With HSE06+D3, we obtain for carbon bisulfide (CS₂) in P4₂/mnm, tetragonal a unit cell volume of 185.8 Å³ and a number of atoms in the cell of 6.
With r2SCAN meta-GGA, we obtain for Au2Se in Pn-3m a unit cell volume of 171.4 Å³ and a number of formula units Z of 2.